DFT results

* HfRhPtZn [I-4m2]: r²SCAN unit cell volume 124.3 Å³, number of formula units Z 2
* wurtzite aluminum monophosphide: PBE unit cell volume 83.63 Å³, number of atoms in the cell 4
* ordered MoSe1.5Te0.5 [P3m1]: MACE-MPA-0+D3(BJ) (machine-learned potential) unit cell volume 128.0 Å³, number of atoms in the cell 6
* cubic GeTe [Fm-3m]: PBEsol cell volume (8 atoms) 205.0 Å³
* GaAlP2 [P3m1]: PBE unit cell volume 166.9 Å³, number of formula units Z 2
* Sn2Pb3Si3 [R3m]: PBEsol conventional cell volume (hexagonal axes) 665.3 Å³, number of atoms in the cell 24
* Ti [P6/mmm]: GFN1-xTB (tight binding) volume of the conventional unit cell (3 atoms) 54.79 Å³
* Ta2WAl [P4/mmm]: LDA volume of the conventional unit cell (Z = 1) 64.70 Å³, volume per atom 16.17 Å³